Simulation summary

According to PET-OMAD-S (machine-learned potential), LuNaO2 (space group P6_3/mmc) has a unit cell volume (Z = 2) of 103.2 Å³.
At the r2SCAN level, WScB3 (space group Cmcm) shows a cell volume of 198.4 Å³, a number of formula units Z of 4 and a volume per atom of 9.920 Å³.
According to vdW-DF2, Cd4NiLa2Ge2 (space group I4/mmm) has a conventional cell volume of 477.0 Å³, a number of formula units Z of 2 and a volume per atom of 26.50 Å³.
According to r2SCAN, ZnCdMg2S4 (space group R3m) has a unit cell volume (hexagonal axes) of 430.4 Å³, a number of atoms in the cell of 24 and a volume per atom of 17.93 Å³.
According to r2SCAN+rVV10, MgTbSb (space group P4/nmm) has a conventional cell volume (Z = 2) of 154.7 Å³.
At the r2SCAN+rVV10 level, Sn8Pt7CuTe8 (space group P1) shows a unit-cell volume of 564.7 Å³, a number of formula units Z of 1 and a volume per atom of 23.53 Å³.
At the r2SCAN level, Zr10RhSnSb4 (space group I422) shows a unit cell volume (Z = 2) of 697.3 Å³.
At the PBEsol level, InAl3N4 (space group I4/mmm) shows a unit-cell volume of 152.4 Å³, a number of formula units Z of 2 and a volume per atom of 9.525 Å³.
According to r2SCAN, AlPO4 (space group I-4) has a conventional cell volume of 185.3 Å³ and a number of formula units Z of 2.
According to PET-MAD-S 1.6+D3(BJ) (machine-learned potential), In2GaAs2Sb (space group Imm2) has a volume of the unit cell of 337.2 Å³ and a number of formula units Z of 2.
At the r2SCAN level, Sn3Fe2Mn (space group Cmmm) shows a volume of the unit cell (12 atoms) of 224.4 Å³.
According to r2SCAN, Ti2PdAuGa4 (space group Amm2) has a unit cell volume of 258.0 Å³ and a number of formula units Z of 2.